## Ca2TeCl2 in P-3m1, no. 164, Se incorporated on the Te sublattice, substitution level 1/6
PBEsol results
substitutional energy: -0.7 eV

## SnHg3S4 in I-42m, no. 121, Cu incorporated on the Sn sublattice, substitution level 1/4
r²SCAN results
substitutional energy: -0.7 eV

## BaAg2BiP in P4/nmm, no. 129, Mg incorporated on the Ag sublattice (4-fold site), substitution level 1/16
HSE06 results
remark: doubtful
substitutional energy: -1.2 eV

## ZrIr2Zn in Fm-3m, Pd substituting for Ir, 1 in 16
r2SCAN+SOC results
substitutional energy: 0.2 eV

## SnMoSe4, Cl substituting for Se (next to 2 Mo and 1 Sn) in a sheet, 1 in 24
PBEsol results
substitutional energy: -0.8 eV

## LiBa2CuP2 in P-6m2, no. 187, Zn incorporated on the Li sublattice, substitution level 1/4
PBEsol results
substitutional energy: 0.3 eV

## chalcopyrite AgAlTe2, Lu incorporated on the Ag sublattice, substitution level 1/10
SevenNet-l3i5 (machine-learned potential) results
substitutional energy: -1.2 eV

## 6H-Ba3CaRu2O9, Mo incorporated on the Ru sublattice, substitution level 1/4
PBEsol results
remark: not the ground state
substitutional energy: -4.2 eV